We ran r2SCAN+SOC on neptunium (space group P4/nmm, tetragonal) and found that its volume of the unit cell is 72.95 Å³, its number of atoms in the cell is 4 and its volume per atom is 18.24 Å³.
We ran r2SCAN+U on AgZnMo2F16 (space group I4/m, tetragonal) and found that its volume of the unit cell (40 atoms) is 732.0 Å³.